Simulation summary

Formula, Symmetry, Case, Functional, Remark, Result
MgDy2Si2, P4/mbm, -, r²SCAN, -, nearest neighbours (Si–Si) 2.38 Å; nearest neighbours (Mg–Si) 2.86 Å; nearest neighbours (Dy–Si) 2.95 Å
In5Ge, Cmmm, "(100)-oriented surface, thickness t = 10.6 Å", MACE-MPA-0 (machine-learned potential), -, surface energy 0.27 J/m2
Zr2ZnIn3, Cmmm, -, PBEsol with the coupling to phonons, -, Sommerfeld coefficient γ 8.11 mJ/(mol K²)
Ba2PoI2, P-3m1, -, r2SCAN+rVV10, -, electron mass (in the ab plane) 0.48 m_e; electron mass (along c) 0.55 m_e
AuS2Br2, P-1, -, r2SCAN+rVV10, -, nearest neighbours (S–S) 1.97 Å; nearest neighbours (Au–S) 2.36 Å; nearest neighbours (Au–Br) 2.44 Å
B2 RuTi, -, "As at the Ti position, 1 in every 16 substituted", HLE17, "doubtful: the average over energy may be far from the value at the Fermi level itself, and can even change the other way", density of states within about 0.4 eV of the Fermi level 0.558 states/eV per atom
PaHg2AgBr6, P-3m1, -, r2SCAN+rVV10, -, energy above hull 76 meV/atom; cohesive energy 3.01 eV/atom; density 6.01 g/cm³; formation energy with spin-orbit coupling -0.954 eV/atom
AgAu, Pmma, "(110)-oriented surface, thickness t = 12.2 Å", HSE, doubtful: it includes the strain energy of another functional's geometry, surface energy 0.96 J/m2
Cu5Rh, Cmmm, -, HSE12s, -, lowest optical phonon at the zone centre (negative if imaginary) 138.7 cm⁻¹
Sm2SCl4, C2/c, "(311) surface, ending in 2 Cl over SCl, from the bulk band edges", r²SCAN, 4f levels left out, surface ionization energy 7.48 eV
Ga4NiCo3Ge4, I-42m, -, GGA-PBEsol, not the ground state, formation energy -0.27 eV/atom
Y3Pd4, R-3, -, r2SCAN with the coupling to phonons, -, Sommerfeld coefficient γ in r2SCAN 7.52 mJ/(mol K²)